Computed values

At the r2SCAN with HSE06's shift level, amorphous Ge41Sn13Se27Te19 (remark: a learned potential made the glass) shows a n(1550 nm) of 4.450.
According to r2SCAN with HSE06's shift, a-InGeSe (atomic ratio In:Ge:Se = 5:8:87) (remark: a learned potential made the glass) has a n(1550 nm) of 2.676.
At the r2SCAN with HSE06's shift level, a-SbTeSe (atomic ratio Sb:Te:Se = 5:45:50) (remark: a learned potential made the glass) shows a n(1550 nm) of 4.183.
At the r2SCAN with HSE06's shift level, a-SiTeSe (atomic ratio Si:Te:Se = 36:31:33) (remark: a learned potential made the glass) shows a n(1550 nm) of 2.471.